* Ag2CdSnSe2Te2 (space group Fmm2): PET-OMat-S (machine-learned potential) unit cell volume 1019 Å³, number of formula units Z 4
* Mg<sub>4</sub>BaGe<sub>2</sub>Si (space group P4/mmm, no. 123): r2SCAN+SOC unit cell volume (Z = 1) 186.1 Å³, volume per atom 23.26 Å³
* CSe (space group Pnma, no. 62): PBEsol+D3(BJ) (remark: doubtful: it relaxed to a cell whose proportions differ from the given one's by over 8%) cell volume V (8 atoms) 161.4 Å³, volume per atom 20.17 Å³
* Sc<sub>4</sub>Se (space group Cmce, no. 64): SevenNet-0 (machine-learned potential) unit cell volume (20 atoms) 482.7 Å³
* Al<sub>4</sub>Cu<sub>3</sub> (space group C2/m, no. 12): PBEsol unit cell volume 190.9 Å³, number of atoms in the cell 14
* perovskite LuLaO<sub>3</sub>: r2SCAN unit-cell volume (Z = 4) 292.6 Å³
* Rh<sub>3</sub>InSrBaO<sub>8</sub> (space group R3m, no. 160): SevenNet-l3i5 (machine-learned potential) unit cell volume (hexagonal axes, Z = 3) 641.1 Å³, volume per atom 15.26 Å³
* LiSb3O4Br2 (space group Amm2): PBEsol volume of the conventional unit cell (20 atoms) 343.0 Å³